When NaCl-type gadolinium phosphide is calculated with DFT-r2SCAN, the bulk modulus K is 85 GPa.